Calculated properties

Pt5In (P-62m) was studied in vdW-DF-cx, where its electronic DOS in a window of about ±0.2 eV centered on the Fermi energy equals 1.097 states/eV per atom.
Within r2SCAN meta-GGA, Cs2ThB2O6 (R-3m) is found to have a calculated bandgap energy of 4.80 eV.
Within HSE06 hybrid DFT, intermetallic Pd3CoPtNi7 (Pmm2) (using the Fe3CoPtNi7 cell parameters) is found to have a magnetic moment of 0.80 μB/atom.
The Cu_i defect in CuAsO4 (C2/m) (reservoirs: phases into which the host would decompose) was studied in r2SCAN+rVV10 with HSE06 band edges (remark: further charges may be stable), where its formation energy in the +3 charge state with the Fermi level at the valence band maximum equals -2.23 eV and its formation energy in the +2 charge state with the Fermi level at the valence band maximum equals -2.15 eV.
Within r2SCAN meta-GGA, the (001) face of Ta2CrFeC3 (tantalum chromium iron carbide) (Cm) is found to have an E_surf of 1.98 J/m^2.
Within r2SCAN+rVV10 with HSE06 band edges, the 2D heterostructure PtSeS/PtSe2 is found to have a band offset CBM(top layer) − CBM(bottom layer) of -0.366 eV.
Within optB86b-vdW, intermetallic RuNiAgAl2 (I4mm) is found to have an electronic DOS in a window of about ±0.2 eV centered on the Fermi energy of 0.400 states/eV per atom.
Within r2SCAN meta-GGA, Fe2Ge3 (iron germanide) (R-3c) is found to have a ρλ figure of merit along the worst transport axis of 70.4 ×10⁻¹⁶ Ω m².
Hole transport in gallium(II) sulfide (P-6m2) was studied in r2SCAN+SOC, where its thermopower at 600 K for a doping level of 1e+18 cm⁻³ equals 578 uV/K, its thermopower at 600 K for a doping level of 1e+19 cm⁻³ equals 380 uV/K and its thermopower at 600 K for a doping level of 1e+20 cm⁻³ equals 188 uV/K.
The N_Se defect in AgCuGa2Se4 (silver copper gallium selenide) (I-4) was studied in r2SCAN with HSE06 band edges, where its (1-/0) thermodynamic transition level above the valence band edge equals 0.05 eV and its (1-/0) thermodynamic transition level below the conduction band edge equals 1.26 eV.
Within r2SCAN meta-GGA, the Sb-for-As or Sb-for-P substitution at the heterointerface of In0.5Ga0.5P on (001)-oriented GaAs (0.78×10¹⁴ atoms/cm²) is found to have a segregation energy E_seg from the GaAs interior of 0.00 eV, a segregation energy E_seg from the In0.5Ga0.5P interior of -0.11 eV and a band offset shift (In0.5Ga0.5P − GaAs) of 0.00 eV.
The Co_Cu defect in CuTb3SiSe7 (P63) was studied in r2SCAN with HSE06 band edges, where its luminescence band width at room temperature for capture of an electron by the defect with charge +1 equals 0.30 eV.
Within r2SCAN meta-GGA, L12 Ir3Ti (Pm-3m) is found to have a magnetic moment of 0.00 μB/atom.
Within r2SCAN meta-GGA, the (110) face of Ir2NiSi (iridium nickel silicide) (I4/mcm) (outermost layer 2 Ni, subsurface Ir) is found to have a vacuum work function of 4.62 eV.
K2CoI5 (potassium cobalt iodide) (I4mm) was studied in r2SCAN+U+rVV10, where its calculated energy gap including spin-orbit interaction equals 0.00 eV.
Within r2SCAN meta-GGA, CsZnH3 (cesium zinc hydride) (P21/c) is found to have a CBM effective mass of 0.63 m_0.
SnPb4Se2Te3 (R3m) was studied in r2SCAN0, where its calculated bandgap energy equals 1.26 eV.
Within r2SCAN+U shifted to the HSE06 gap, SrCo3C4O12 (R3) is found to have a long-wavelength index of refraction of 1.74, a high-frequency dielectric constant ε_∞ of 3.04, a real refractive index (589 nm) of 1.76, a long-wavelength Δn of 0.189, an optical anisotropy Δn (589 nm) of 0.201 and a V_d of 48.
V6AlGe (vanadium aluminum germanide) (Amm2) was studied in DFT (PBEsol), where its atomic volume equals 13.3 A^3/atom.
BaCeC2O6F(0001) surface (R-3m) (outermost layer half a layer of Ba, subsurface F) was studied in r2SCAN+U, where its half the trace of the surface stress tensor (tensile positive) equals -0.4 N/m.
Cu/Re was studied in r2SCAN meta-GGA, where its γ_int equals 1.155 J/m^2 and its work of separation W_sep equals 3.167 J/m^2.
The (11-20) face of Sc6MoO12 (scandium molybdenum oxide) (R-3) (outermost layer Sc, subsurface O, O, Sc and O) was studied in r2SCAN meta-GGA, where its half the trace of the surface stress tensor (tensile positive) equals 0.3 N/m.
The V_Sr defect in SrMg2N2 (strontium magnesium nitride) (P-3m1) was studied in r2SCAN with HSE06 band edges (remark: further charges may be stable), where its E_ZPL (electron capture, initial charge -1) equals 2.31 eV.
glassy C66H34 (at.%, ρ = 1.743 g/cm³) was studied in r2SCAN+rVV10 (remark: a learned potential made the glass), where its P equals 2.3 GPa.